{"formula": "KLaSSe", "sg": "R3m", "case": "(11-20) slab, slab thickness = 8.6 Å", "xc": "DFT (PBEsol)", "surface energy [J/m2]": 0.64}
{"formula": "NaFeSe2", "sg": "R3", "case": "(10-10) slab", "xc": "r2SCAN+rVV10", "remark": "may be polar", "surface energy [J/m2]": 0.54}
{"formula": "GaRuO4", "sg": "I41md", "case": "(310) surface", "xc": "r2SCAN meta-GGA", "remark": "may be polar", "surface energy [J/m2]": 1.24}
{"formula": "LaMgNi4", "sg": "F-43m", "case": "(210) surface, no spin", "xc": "r2SCAN+rVV10", "surface energy [J/m2]": 1.79}
{"formula": "CuPd(NO3)4", "sg": "P21", "case": "(100) slab", "xc": "r2SCAN+U+rVV10", "surface energy [J/m2]": 0.14}
{"formula": "Y6C3Te2", "sg": "C2/m", "case": "(131) slab", "xc": "r2SCAN meta-GGA", "surface energy [J/m2]": 0.72}
{"formula": "PbTi2O6", "sg": "C2/m", "case": "(010) surface, ending in PbTi2O6 over PbTi2O6", "xc": "r2SCAN meta-GGA", "surface energy [J/m2]": 1.03}
{"formula": "CeRu2CP", "sg": "Cmcm", "case": "(111) slab", "xc": "r2SCAN meta-GGA", "surface energy [J/m2]": 1.74}